Computed values

L12 TiCo3 [Pm-3m] was studied in r2SCAN, where its total spin moment equals 2.83 μB/formula unit.